With DFT-r2SCAN, we obtain for Fe₃Os₂ in R-3m a cell volume V (hexagonal axes, 15 atoms) of 194.7 Å³.

With DFT-r2SCAN, we obtain for GaAl₅N₆ in P-6m2 a unit cell volume (12 atoms) of 119.3 Å³ and a volume per atom of 9.944 Å³.

With DFT-r2SCAN, we obtain for Li₅Ba₃N in P6₃/mcm a cell volume (18 atoms) of 595.1 Å³.

Calculations on α-aluminum orthophosphate with DFT-PBE yield a unit cell volume (Z = 3) of 247.0 Å³.

Calculations on tetragonal SrZrO3 in I4/mcm with MACE-MPA-0 (machine-learned potential) yield a volume of the conventional unit cell of 288.4 Å³ and a number of formula units Z of 4.

With DFT-HSE06, we obtain for Rh₂PdAuNi₄Ge₄ in I4mm a volume of the unit cell of 319.0 Å³ and a number of formula units Z of 2.

With SevenNet-l3i5 (machine-learned potential), we obtain for Hf3Co2Ni2Si5 in Pmm2 a unit cell volume (Z = 1) of 185.4 Å³.

With DFT-r2SCAN, we obtain for CaYMgZn in F-43m a unit-cell volume of 414.7 Å³ and a number of atoms in the cell of 16.

Calculations on Ca3LaTe4 in Pm-3m with DFT-r2SCAN yield a cell volume V (Z = 1) of 263.4 Å³.

With DFT-r2SCAN, we obtain for Ca3Al2Ge3 in Pnma a volume of the conventional unit cell (32 atoms) of 729.0 Å³ and a volume per atom of 22.78 Å³.

Calculations on AlLa2 in P4/mmm with AM05 yield a unit cell volume (6 atoms) of 174.3 Å³.

Calculations on NiCuAl₂ in P4/mmm with MACE-MPA-0 (machine-learned potential) yield a volume of the conventional unit cell of 49.94 Å³ and a number of atoms in the cell of 4.

Calculations on Ti₂MoP₂ in P4/mbm with PET-OMAD-S (machine-learned potential) yield a unit-cell volume (Z = 2) of 137.3 Å³.

Calculations on Ti₂CdN in C2/m with DFT-r2SCAN yield a volume of the conventional unit cell of 227.4 Å³, a number of formula units Z of 4 and a volume per atom of 14.21 Å³.

With SevenNet-0 (machine-learned potential), we obtain for In₂GaAs₃ in P3m1 a unit cell volume of 166.3 Å³ and a number of formula units Z of 1.

With DFT-PBEsol, we obtain for ThAu2Zn2 in I4/mmm a conventional cell volume (10 atoms) of 197.6 Å³ and a volume per atom of 19.76 Å³.

With r2SCAN+U, we obtain for Ca₃Co₂O₇ in Cc a unit cell volume (Z = 4) of 534.2 Å³ and a volume per atom of 11.13 Å³.

Calculations on Ir₅Ag in P4/mmm with optPBE-vdW yield a cell volume of 91.49 Å³ and a number of formula units Z of 1.

Calculations on ZrCo2Al in I4/mmm with DFT-HSE06 (remark: doubtful) yield a unit cell volume of 120.6 Å³ and a number of formula units Z of 2.

Calculations on Ti₄Nb₃ in I4/mmm with r2SCAN+D3(BJ) yield a conventional cell volume of 239.5 Å³ and a number of atoms in the cell of 14.

With DFT-HSE06, we obtain for CuZnTeI in P3m1 a conventional cell volume (Z = 2) of 230.9 Å³.

With SCAN, we obtain for columbite-type magnesium metavanadate a conventional cell volume (Z = 4) of 358.9 Å³.

With DFT-HSE06, we obtain for Li24MnO13(O2) in P-1 a unit-cell volume of 334.0 Å³ and a number of formula units Z of 1.

Calculations on Ir₂RhCoAl₄ in P4/mmm with DFT-PBE yield a volume of the unit cell of 105.7 Å³ and a number of atoms in the cell of 8.

With DFT (LDA), we obtain for CdSnS₂ in P6₃mc a cell volume of 198.9 Å³, a number of atoms in the cell of 8 and a volume per atom of 24.87 Å³.

With PBE+U, we obtain for BaLaVO₄ in I4mm a unit-cell volume (14 atoms) of 206.9 Å³.

Calculations on In₃Au₃AlAs₇ in R3m with DFT-PBEsol yield a unit cell volume (hexagonal axes, Z = 3) of 1065 Å³ and a volume per atom of 25.36 Å³.

With PET-MAD-S 1.6 (machine-learned potential), we obtain for coloradoite (mercuric telluride) a unit cell volume of 284.6 Å³ and a number of atoms in the cell of 8.

Calculations on Cu₅Si (pentacopper silicide) in P-62m with SOGGA11 yield a cell volume V (6 atoms) of 76.98 Å³.

With r2SCAN+rVV10, we obtain for As2TeS2 in P-1 a conventional cell volume of 1712 Å³ and a number of atoms in the cell of 60.

Calculations on Sc₆GaSn₂ in P-62m with DFT-r2SCAN yield a volume of the unit cell (9 atoms) of 207.5 Å³.

With vdW-DF2, we obtain for TiVO3 in R3c a volume of the conventional unit cell (hexagonal axes) of 325.8 Å³ and a number of formula units Z of 6.